Calculated properties

compound & space group & method & result \\
\hline
hexagonal ScHf5 & P-62m, hexagonal & PBEsol & unit cell volume 130.3 Å³; number of formula units Z 1 \\
rhombohedral GeSb2Te4 & R3m, rhombohedral & LDA & unit cell volume (hexagonal axes) 616.9 Å³; number of formula units Z 3 \\